First-principles data

With DFT (r2SCAN), we obtain for BaNb<sub>4</sub>O<sub>6</sub> [P4/mmm, No. 123] a C<sub>v</sub>(50 K) of 31 J/(mol K), a C<sub>v</sub>(100 K) of 92 J/(mol K), a C<sub>v</sub>(200 K) of 179 J/(mol K), a C<sub>v</sub>(298 K) of 220 J/(mol K), a C<sub>v</sub>(600 K) of 258 J/(mol K) and a C<sub>v</sub>(1000 K) of 268 J/(mol K). Calculations on EuMnSbF [P4/nmm, No. 129] with DFT (r2SCAN) yield a C<sub>v</sub>(50 K) of 36.0 J/(mol K), a C<sub>v</sub>(100 K) of 68.4 J/(mol K), a C<sub>v</sub>(200 K) of 89.6 J/(mol K), a C<sub>v</sub>(298 K) of 94.8 J/(mol K), a C<sub>v</sub>(600 K) of 98.4 J/(mol K) and a C<sub>v</sub>(1000 K) of 99.2 J/(mol K). With DFT (r2SCAN), we obtain for HfZrO4 [P-4m2] a C<sub>v</sub>(50 K) of 18.6 J/(mol K), a C<sub>v</sub>(100 K) of 47.4 J/(mol K), a C<sub>v</sub>(200 K) of 89.4 J/(mol K), a C<sub>v</sub>(298 K) of 113.4 J/(mol K), a C<sub>v</sub>(600 K) of 138.0 J/(mol K) and a C<sub>v</sub>(1000 K) of 145.2 J/(mol K). With DFT (r2SCAN), we obtain for HoAsO<sub>4</sub> [I4<sub>1</sub>/amd, No. 141] a C<sub>v</sub>(50 K) of 18.0 J/(mol K), a C<sub>v</sub>(100 K) of 49.8 J/(mol K), a C<sub>v</sub>(200 K) of 88.8 J/(mol K), a C<sub>v</sub>(298 K) of 109.8 J/(mol K), a C<sub>v</sub>(600 K) of 135.6 J/(mol K) and a C<sub>v</sub>(1000 K) of 144.0 J/(mol K). Calculations on C<sub>14</sub>H<sub>12</sub>Co<sub>3</sub>N<sub>2</sub>O<sub>12</sub> [P-1, No. 2] with r2SCAN+rVV10 yield a C<sub>v</sub>(50 K) of 69 J/(mol K), a C<sub>v</sub>(100 K) of 198 J/(mol K), a C<sub>v</sub>(200 K) of 374 J/(mol K), a C<sub>v</sub>(298 K) of 499 J/(mol K), a C<sub>v</sub>(600 K) of 744 J/(mol K) and a C<sub>v</sub>(1000 K) of 886 J/(mol K). With r2SCAN+rVV10, we obtain for BaAgScSe<sub>3</sub> [Cmcm, No. 63] a C<sub>v</sub>(50 K) of 65.4 J/(mol K), a C<sub>v</sub>(100 K) of 113.4 J/(mol K), a C<sub>v</sub>(200 K) of 138.6 J/(mol K), a C<sub>v</sub>(298 K) of 144.6 J/(mol K), a C<sub>v</sub>(600 K) of 148.2 J/(mol K) and a C<sub>v</sub>(1000 K) of 149.4 J/(mol K). With r2SCAN+rVV10, we obtain for C5H5BF4KNO [Pbcm] a C<sub>v</sub>(50 K) of 63 J/(mol K), a C<sub>v</sub>(100 K) of 112 J/(mol K), a C<sub>v</sub>(200 K) of 173 J/(mol K), a C<sub>v</sub>(298 K) of 221 J/(mol K), a C<sub>v</sub>(600 K) of 320 J/(mol K) and a C<sub>v</sub>(1000 K) of 376 J/(mol K). With DFT (r2SCAN), we obtain for CuAlCr<sub>4</sub>S<sub>8</sub> [F-43m, No. 216] a C<sub>v</sub>(50 K) of 41 J/(mol K), a C<sub>v</sub>(100 K) of 139 J/(mol K), a C<sub>v</sub>(200 K) of 259 J/(mol K), a C<sub>v</sub>(298 K) of 302 J/(mol K), a C<sub>v</sub>(600 K) of 337 J/(mol K) and a C<sub>v</sub>(1000 K) of 344 J/(mol K). With DFT (r2SCAN), we obtain for Pd<sub>2</sub>Zn [Pnma, No. 62] a C<sub>v</sub>(50 K) of 25.2 J/(mol K), a C<sub>v</sub>(100 K) of 52.5 J/(mol K), a C<sub>v</sub>(200 K) of 67.8 J/(mol K), a C<sub>v</sub>(298 K) of 71.4 J/(mol K), a C<sub>v</sub>(600 K) of 74.1 J/(mol K) and a C<sub>v</sub>(1000 K) of 74.4 J/(mol K). Calculations on SrCaFe<sub>2</sub>As<sub>2</sub>F<sub>2</sub> [P4mm, No. 99] with DFT (r2SCAN) yield a C<sub>v</sub>(50 K) of 44.0 J/(mol K), a C<sub>v</sub>(100 K) of 111.2 J/(mol K), a C<sub>v</sub>(200 K) of 168.0 J/(mol K), a C<sub>v</sub>(298 K) of 184.0 J/(mol K), a C<sub>v</sub>(600 K) of 195.2 J/(mol K) and a C<sub>v</sub>(1000 K) of 198.4 J/(mol K). With r2SCAN+U, we obtain for MnGaF<sub>5</sub> [C2/c, No. 15] a C<sub>v</sub>(50 K) of 31.5 J/(mol K), a C<sub>v</sub>(100 K) of 75.6 J/(mol K), a C<sub>v</sub>(200 K) of 125.3 J/(mol K), a C<sub>v</sub>(298 K) of 147.0 J/(mol K), a C<sub>v</sub>(600 K) of 166.6 J/(mol K) and a C<sub>v</sub>(1000 K) of 171.5 J/(mol K). With DFT (r2SCAN), we obtain for CuMg2AlSe4 [I-42m] a C<sub>v</sub>(50 K) of 60.0 J/(mol K), a C<sub>v</sub>(100 K) of 116.0 J/(mol K), a C<sub>v</sub>(200 K) of 167.2 J/(mol K), a C<sub>v</sub>(298 K) of 183.2 J/(mol K), a C<sub>v</sub>(600 K) of 195.2 J/(mol K) and a C<sub>v</sub>(1000 K) of 197.6 J/(mol K). With DFT (r2SCAN), we obtain for MnPt<sub>5</sub> [Cmmm, No. 65] a C<sub>v</sub>(50 K) of 57.0 J/(mol K), a C<sub>v</sub>(100 K) of 110.4 J/(mol K), a C<sub>v</sub>(200 K) of 138.0 J/(mol K), a C<sub>v</sub>(298 K) of 144.0 J/(mol K), a C<sub>v</sub>(600 K) of 148.2 J/(mol K) and a C<sub>v</sub>(1000 K) of 149.4 J/(mol K). With r2SCAN+rVV10, we obtain for brannerite-type MgV<sub>2</sub>O<sub>6</sub> a C<sub>v</sub>(50 K) of 20.7 J/(mol K), a C<sub>v</sub>(100 K) of 63.0 J/(mol K), a C<sub>v</sub>(200 K) of 125.1 J/(mol K), a C<sub>v</sub>(298 K) of 159.3 J/(mol K), a C<sub>v</sub>(600 K) of 200.7 J/(mol K) and a C<sub>v</sub>(1000 K) of 215.1 J/(mol K). As measured, MgV2O6 (C2/m) has a heat capacity of 39.47 cal/(mol K) (298 K). With DFT (r2SCAN), we obtain for gamma-orthorhombic B a C<sub>v</sub>(50 K) of 0.1 J/(mol K), a C<sub>v</sub>(100 K) of 1.1 J/(mol K), a C<sub>v</sub>(200 K) of 5.9 J/(mol K), a C<sub>v</sub>(298 K) of 11.1 J/(mol K), a C<sub>v</sub>(600 K) of 19.7 J/(mol K) and a C<sub>v</sub>(1000 K) of 22.8 J/(mol K). Experimentally, B (β-rhombohedral, R-3m) has a heat capacity of 2.65 cal/(mol K) (298 K). Calculations on Ag<sub>6</sub>TeO<sub>6</sub> [R-3, No. 148] with DFT (r2SCAN) yield a C<sub>v</sub>(50 K) of 105 J/(mol K), a C<sub>v</sub>(100 K) of 165 J/(mol K), a C<sub>v</sub>(200 K) of 239 J/(mol K), a C<sub>v</sub>(298 K) of 276 J/(mol K), a C<sub>v</sub>(600 K) of 309 J/(mol K) and a C<sub>v</sub>(1000 K) of 318 J/(mol K). With DFT (r2SCAN), we obtain for rhombohedral CdTiO<sub>3</sub> a C<sub>v</sub>(50 K) of 15.5 J/(mol K), a C<sub>v</sub>(100 K) of 40.5 J/(mol K), a C<sub>v</sub>(200 K) of 78.0 J/(mol K), a C<sub>v</sub>(298 K) of 97.0 J/(mol K), a C<sub>v</sub>(600 K) of 116.5 J/(mol K) and a C<sub>v</sub>(1000 K) of 121.5 J/(mol K). In the lab, CdTiO3 (phase not stated) shows a heat capacity of 98.5 J/(mol K) (298 K). Calculations on ThNCl [P4/nmm, No. 129] with DFT (r2SCAN) yield a C<sub>v</sub>(50 K) of 18.3 J/(mol K), a C<sub>v</sub>(100 K) of 38.1 J/(mol K), a C<sub>v</sub>(200 K) of 56.1 J/(mol K), a C<sub>v</sub>(298 K) of 63.9 J/(mol K), a C<sub>v</sub>(600 K) of 71.7 J/(mol K) and a C<sub>v</sub>(1000 K) of 73.5 J/(mol K). With r2SCAN+rVV10, we obtain for C<sub>5</sub>H<sub>5</sub>Cs [Pnma, No. 62] a C<sub>v</sub>(50 K) of 37 J/(mol K), a C<sub>v</sub>(100 K) of 59 J/(mol K), a C<sub>v</sub>(200 K) of 82 J/(mol K), a C<sub>v</sub>(298 K) of 110 J/(mol K), a C<sub>v</sub>(600 K) of 175 J/(mol K) and a C<sub>v</sub>(1000 K) of 216 J/(mol K). With DFT (r2SCAN), we obtain for SrAg<sub>2</sub>GeS<sub>4</sub> [I222, No. 23] a C<sub>v</sub>(50 K) of 76.8 J/(mol K), a C<sub>v</sub>(100 K) of 127.2 J/(mol K), a C<sub>v</sub>(200 K) of 170.4 J/(mol K), a C<sub>v</sub>(298 K) of 184.8 J/(mol K), a C<sub>v</sub>(600 K) of 195.2 J/(mol K) and a C<sub>v</sub>(1000 K) of 198.4 J/(mol K). Calculations on RaFe<sub>2</sub>Se<sub>4</sub> [I4/m, No. 87] with r2SCAN+rVV10 yield a C<sub>v</sub>(50 K) of 74.2 J/(mol K), a C<sub>v</sub>(100 K) of 120.4 J/(mol K), a C<sub>v</sub>(200 K) of 155.4 J/(mol K), a C<sub>v</sub>(298 K) of 165.2 J/(mol K), a C<sub>v</sub>(600 K) of 172.2 J/(mol K) and a C<sub>v</sub>(1000 K) of 173.6 J/(mol K). With DFT (r2SCAN), we obtain for WFeB [Pnma] a C<sub>v</sub>(50 K) of 9.0 J/(mol K), a C<sub>v</sub>(100 K) of 27.3 J/(mol K), a C<sub>v</sub>(200 K) of 49.5 J/(mol K), a C<sub>v</sub>(298 K) of 60.3 J/(mol K), a C<sub>v</sub>(600 K) of 70.5 J/(mol K) and a C<sub>v</sub>(1000 K) of 73.2 J/(mol K). Calculations on Cs2NiF6 [Fm-3m] with r2SCAN+U yield a C<sub>v</sub>(50 K) of 70.2 J/(mol K), a C<sub>v</sub>(100 K) of 110.7 J/(mol K), a C<sub>v</sub>(200 K) of 162.0 J/(mol K), a C<sub>v</sub>(298 K) of 188.1 J/(mol K), a C<sub>v</sub>(600 K) of 213.3 J/(mol K) and a C<sub>v</sub>(1000 K) of 220.5 J/(mol K). With r2SCAN+rVV10, we obtain for C<sub>6</sub>H<sub>12</sub>MnN<sub>8</sub>O<sub>2</sub> [C2/c, No. 15] a C<sub>v</sub>(50 K) of 78 J/(mol K), a C<sub>v</sub>(100 K) of 154 J/(mol K), a C<sub>v</sub>(200 K) of 246 J/(mol K), a C<sub>v</sub>(298 K) of 319 J/(mol K), a C<sub>v</sub>(600 K) of 470 J/(mol K) and a C<sub>v</sub>(1000 K) of 571 J/(mol K). With DFT (r2SCAN), we obtain for Cs<sub>2</sub>SiF<sub>6</sub> [Fm-3m, No. 225] a C<sub>v</sub>(50 K) of 69.3 J/(mol K), a C<sub>v</sub>(100 K) of 103.5 J/(mol K), a C<sub>v</sub>(200 K) of 152.1 J/(mol K), a C<sub>v</sub>(298 K) of 180.0 J/(mol K), a C<sub>v</sub>(600 K) of 210.6 J/(mol K) and a C<sub>v</sub>(1000 K) of 218.7 J/(mol K). With DFT (r2SCAN), we obtain for Na2PtTeO6 [P-31c] a C<sub>v</sub>(50 K) of 25 J/(mol K), a C<sub>v</sub>(100 K) of 75 J/(mol K), a C<sub>v</sub>(200 K) of 147 J/(mol K), a C<sub>v</sub>(298 K) of 188 J/(mol K), a C<sub>v</sub>(600 K) of 230 J/(mol K) and a C<sub>v</sub>(1000 K) of 242 J/(mol K). With r2SCAN+rVV10, we obtain for ZnBeTe<sub>2</sub> [Cm, No. 8] a C<sub>v</sub>(50 K) of 32.8 J/(mol K), a C<sub>v</sub>(100 K) of 58.8 J/(mol K), a C<sub>v</sub>(200 K) of 81.6 J/(mol K), a C<sub>v</sub>(298 K) of 90.0 J/(mol K), a C<sub>v</sub>(600 K) of 97.2 J/(mol K) and a C<sub>v</sub>(1000 K) of 98.8 J/(mol K). With r2SCAN+rVV10, we obtain for cesium tetrachloroplatinate (Cs2PtCl4) [P4/mmm] a C<sub>v</sub>(50 K) of 82.6 J/(mol K), a C<sub>v</sub>(100 K) of 125.3 J/(mol K), a C<sub>v</sub>(200 K) of 156.8 J/(mol K), a C<sub>v</sub>(298 K) of 165.9 J/(mol K), a C<sub>v</sub>(600 K) of 172.2 J/(mol K) and a C<sub>v</sub>(1000 K) of 173.6 J/(mol K). With DFT (r2SCAN), we obtain for AgTaTeO6 [P-31c] a C<sub>v</sub>(50 K) of 43.2 J/(mol K), a C<sub>v</sub>(100 K) of 78.3 J/(mol K), a C<sub>v</sub>(200 K) of 134.1 J/(mol K), a C<sub>v</sub>(298 K) of 169.2 J/(mol K), a C<sub>v</sub>(600 K) of 207.0 J/(mol K) and a C<sub>v</sub>(1000 K) of 217.8 J/(mol K). With DFT (r2SCAN), we obtain for Sm4O4Se3 [Amm2] a C<sub>v</sub>(50 K) of 69 J/(mol K), a C<sub>v</sub>(100 K) of 141 J/(mol K), a C<sub>v</sub>(200 K) of 211 J/(mol K), a C<sub>v</sub>(298 K) of 240 J/(mol K), a C<sub>v</sub>(600 K) of 265 J/(mol K) and a C<sub>v</sub>(1000 K) of 271 J/(mol K). With r2SCAN+rVV10, we obtain for LiGaI<sub>3</sub> [P2<sub>1</sub>/m, No. 11] a C<sub>v</sub>(50 K) of 66.0 J/(mol K), a C<sub>v</sub>(100 K) of 97.0 J/(mol K), a C<sub>v</sub>(200 K) of 116.0 J/(mol K), a C<sub>v</sub>(298 K) of 120.5 J/(mol K), a C<sub>v</sub>(600 K) of 123.5 J/(mol K) and a C<sub>v</sub>(1000 K) of 124.5 J/(mol K). With DFT (r2SCAN), we obtain for Ti<sub>5</sub>AlSb<sub>2</sub> [I4/mcm, No. 140] a C<sub>v</sub>(50 K) of 38.4 J/(mol K), a C<sub>v</sub>(100 K) of 104.8 J/(mol K), a C<sub>v</sub>(200 K) of 164.0 J/(mol K), a C<sub>v</sub>(298 K) of 182.4 J/(mol K), a C<sub>v</sub>(600 K) of 195.2 J/(mol K) and a C<sub>v</sub>(1000 K) of 197.6 J/(mol K).